First-principles data

1. CdB3O3(OH)5·H2O in P-1: r²SCAN+rVV10 field gradient Vzz (Cd) 3.43 ×10²¹ V/m², field gradient's asymmetry (Cd) 0.65
2. V6Cr5Si in Immm: DFT-r2SCAN field gradient Vzz (Si) 0.52 ×10²¹ V/m², field gradient's asymmetry (Si) 0.63
3. SrPb2Br6 in C2/m: r²SCAN+rVV10 field gradient Vzz (Sr) 3.65 ×10²¹ V/m², field gradient's asymmetry (Sr) 0.39, quadrupole coupling size (Sr) 26.9 MHz, highest NQR line (Sr) 4.42 MHz, field gradient Vzz (Pb) 4.03 ×10²¹ V/m², field gradient's asymmetry (Pb) 0.39
4. Ag3NiBr8 in C2/m: r²SCAN+U+rVV10 field gradient Vzz (Ni) 4.59 ×10²¹ V/m², field gradient's asymmetry (Ni) 0.08, quadrupole coupling size (Ni) 18.0 MHz, highest NQR line (Ni) 9.00 MHz
5. KLiMgO2 in C2/m: DFT-r2SCAN field gradient Vzz (K) -1.71 ×10²¹ V/m², field gradient's asymmetry (K) 0.07, quadrupole coupling size (K) 2.50 MHz, highest NQR line (K) 1.25 MHz, field gradient Vzz (Li) 0.14 ×10²¹ V/m², field gradient's asymmetry (Li) 0.43
6. SbN2H6F5 in Pnma: r²SCAN+rVV10 field gradient Vzz (Sb) -33.9 ×10²¹ V/m², field gradient's asymmetry (Sb) 0.10, quadrupole coupling size (Sb) 446 MHz, highest NQR line (Sb) 133 MHz, field gradient Vzz (N) 8.52 ×10²¹ V/m², field gradient's asymmetry (N) 0.14
7. CaLa2As2 in P4/mbm: r²SCAN+rVV10 field gradient Vzz (Ca) -0.72 ×10²¹ V/m², field gradient's asymmetry (Ca) 0.00, quadrupole coupling size (Ca) 0.708 MHz, highest NQR line (Ca) 0.152 MHz, field gradient Vzz (La) -11.0 ×10²¹ V/m², field gradient's asymmetry (La) 0.18
8. NiRh3Ir in P-1: DFT-r2SCAN field gradient Vzz (Ni) 0.88 ×10²¹ V/m², field gradient's asymmetry (Ni) 0.24, quadrupole coupling size (Ni) 3.45 MHz, highest NQR line (Ni) 1.74 MHz
9. Sr2Rh3Ge in R-3m: DFT-r2SCAN field gradient Vzz (Sr) 2.14 ×10²¹ V/m², field gradient's asymmetry (Sr) 0.00, quadrupole coupling size (Sr) 15.8 MHz, highest NQR line (Sr) 2.63 MHz, field gradient Vzz (Rh) -7.13 ×10²¹ V/m², field gradient's asymmetry (Rh) 0.42
10. Y2NiPd in P21/m: DFT-r2SCAN field gradient Vzz (Ni) -4.63 ×10²¹ V/m², field gradient's asymmetry (Ni) 0.48, quadrupole coupling size (Ni) 18.1 MHz, highest NQR line (Ni) 9.40 MHz, field gradient Vzz (Pd) -5.06 ×10²¹ V/m², field gradient's asymmetry (Pd) 0.78
11. CsCdInI4 in P21/m: r²SCAN+rVV10 field gradient Vzz (In) -3.38 ×10²¹ V/m², field gradient's asymmetry (In) 0.56, quadrupole coupling size (In) 63.1 MHz, highest NQR line (In) 10.2 MHz
12. FeV(PO4)2F2 in P-1: r²SCAN+U field gradient Vzz (Fe) 9.84 ×10²¹ V/m², field gradient's asymmetry (Fe) 0.19, field gradient Vzz (V) 6.85 ×10²¹ V/m², field gradient's asymmetry (V) 0.24, quadrupole coupling size (V) 8.61 MHz, highest NQR line (V) 1.83 MHz
13. AcCuSbH in P3m1: DFT-r2SCAN field gradient Vzz (Ac) 9.24 ×10²¹ V/m², field gradient's asymmetry (Ac) 0.00, field gradient Vzz (Cu) -1.95 ×10²¹ V/m², field gradient's asymmetry (Cu) 0.00, quadrupole coupling size (Cu) 10.4 MHz, highest NQR line (Cu) 5.20 MHz
14. K4ZnU3N8 in R-3m: DFT-r2SCAN field gradient Vzz (Zn) 3.69 ×10²¹ V/m², field gradient's asymmetry (Zn) 0.00, quadrupole coupling size (Zn) 10.9 MHz, highest NQR line (Zn) 3.27 MHz, field gradient Vzz (U) 74.8 ×10²¹ V/m², field gradient's asymmetry (U) 0.82
15. TlCuNpBr6 in P-31c: r²SCAN+U+rVV10 field gradient Vzz (Tl) -3.66 ×10²¹ V/m², field gradient's asymmetry (Tl) 0.00, field gradient Vzz (Cu) 0.34 ×10²¹ V/m², field gradient's asymmetry (Cu) 0.00, quadrupole coupling size (Cu) 1.79 MHz, highest NQR line (Cu) 0.895 MHz
16. Tl3GeF7 in Cm: r²SCAN+rVV10 field gradient Vzz (Ge) 0.38 ×10²¹ V/m², field gradient's asymmetry (Ge) 0.98, quadrupole coupling size (Ge) 1.78 MHz, highest NQR line (Ge) 0.272 MHz
17. KBaLaBr6 in P-31c: r²SCAN+rVV10 field gradient Vzz (Br) 7.38 ×10²¹ V/m², field gradient's asymmetry (Br) 0.69, quadrupole coupling size (Br) 55.1 MHz, highest NQR line (Br) 29.6 MHz
18. BaMn2PN in Cmcm: DFT-r2SCAN field gradient Vzz (Ba) -5.85 ×10²¹ V/m², field gradient's asymmetry (Ba) 0.38, quadrupole coupling size (Ba) 33.4 MHz, highest NQR line (Ba) 17.1 MHz, field gradient Vzz (Mn) 5.85 ×10²¹ V/m², field gradient's asymmetry (Mn) 0.32
19. Ti6RhTe2 in P-62m: DFT-r2SCAN field gradient Vzz (Rh) 16.0 ×10²¹ V/m², field gradient's asymmetry (Rh) 0.00, field gradient Vzz (Te) -4.27 ×10²¹ V/m², field gradient's asymmetry (Te) 0.00
20. TiPd6Cu2 in C2/m: DFT-r2SCAN field gradient Vzz (Ti) -1.92 ×10²¹ V/m², field gradient's asymmetry (Ti) 0.53, quadrupole coupling size (Ti) 11.4 MHz, highest NQR line (Ti) 2.38 MHz, field gradient Vzz (Cu) -2.08 ×10²¹ V/m², field gradient's asymmetry (Cu) 0.26
21. SrY2In2 in P4/mbm: DFT-r2SCAN field gradient Vzz (Sr) 6.67 ×10²¹ V/m², field gradient's asymmetry (Sr) 0.00, quadrupole coupling size (Sr) 49.2 MHz, highest NQR line (Sr) 8.20 MHz, field gradient Vzz (Y) 5.98 ×10²¹ V/m², field gradient's asymmetry (Y) 0.58
22. C3H6AgClN4 in Pnma: r²SCAN+rVV10 field gradient Vzz (Ag) -25.0 ×10²¹ V/m², field gradient's asymmetry (Ag) 0.45, field gradient Vzz (Cl) 8.62 ×10²¹ V/m², field gradient's asymmetry (Cl) 0.03, quadrupole coupling size (Cl) 17.0 MHz, highest NQR line (Cl) 8.51 MHz
23. Ag2AuF6 in C2/c: DFT-r2SCAN field gradient Vzz (Ag) 7.76 ×10²¹ V/m², field gradient's asymmetry (Ag) 0.41
24. Sr3ScZr2As6 in C2/m: r²SCAN+rVV10 field gradient Vzz (Sc) -0.58 ×10²¹ V/m², field gradient's asymmetry (Sc) 0.01, quadrupole coupling size (Sc) 3.07 MHz, highest NQR line (Sc) 0.658 MHz, field gradient Vzz (Zr) -1.17 ×10²¹ V/m², field gradient's asymmetry (Zr) 0.00
25. Sc2FeIrGa4 in Amm2: DFT-r2SCAN field gradient Vzz (Fe) 5.87 ×10²¹ V/m², field gradient's asymmetry (Fe) 0.36
26. Ca2MnVO6 in P21/m: r²SCAN+U field gradient Vzz (Mn) -2.67 ×10²¹ V/m², field gradient's asymmetry (Mn) 0.15, quadrupole coupling size (Mn) 21.3 MHz, highest NQR line (Mn) 6.36 MHz, field gradient Vzz (V) -6.06 ×10²¹ V/m², field gradient's asymmetry (V) 0.29
27. SrLa3NiCoO8 in Pm: r²SCAN+U field gradient Vzz (Sr) -3.95 ×10²¹ V/m², field gradient's asymmetry (Sr) 0.04, quadrupole coupling size (Sr) 29.2 MHz, highest NQR line (Sr) 4.86 MHz, field gradient Vzz (Ni) 3.34 ×10²¹ V/m², field gradient's asymmetry (Ni) 0.02
28. Cs2ZrGe3O9 in P63/m: DFT-r2SCAN field gradient Vzz (Cs) 10.6 ×10²¹ V/m², field gradient's asymmetry (Cs) 0.00, quadrupole coupling size (Cs) 0.883 MHz, highest NQR line (Cs) 0.189 MHz, field gradient Vzz (Zr) -2.95 ×10²¹ V/m², field gradient's asymmetry (Zr) 0.00
29. Mg2Nb2O7 in C2/m: DFT-r2SCAN field gradient Vzz (Mg) 1.58 ×10²¹ V/m², field gradient's asymmetry (Mg) 0.44, quadrupole coupling size (Mg) 7.59 MHz, highest NQR line (Mg) 2.20 MHz, field gradient Vzz (Nb) 3.49 ×10²¹ V/m², field gradient's asymmetry (Nb) 0.98
30. Rb2ZnGeS4 in Fddd: r²SCAN+rVV10 field gradient Vzz (Rb) -2.91 ×10²¹ V/m², field gradient's asymmetry (Rb) 0.84, quadrupole coupling size (Rb) 9.39 MHz, highest NQR line (Rb) 5.22 MHz, field gradient Vzz (Zn) -1.40 ×10²¹ V/m², field gradient's asymmetry (Zn) 0.25
31. La4RuSn3 in Pmm2: DFT-r2SCAN field gradient Vzz (Ru) -15.0 ×10²¹ V/m², field gradient's asymmetry (Ru) 0.64, quadrupole coupling size (Ru) 167 MHz, highest NQR line (Ru) 46.9 MHz
32. Sr2Pb2Cu2RuO8Cl in P4/mmm: r²SCAN+U field gradient Vzz (Cu) -12.7 ×10²¹ V/m², field gradient's asymmetry (Cu) 0.00, quadrupole coupling size (Cu) 67.6 MHz, highest NQR line (Cu) 33.8 MHz, field gradient Vzz (Ru) -15.4 ×10²¹ V/m², field gradient's asymmetry (Ru) 0.00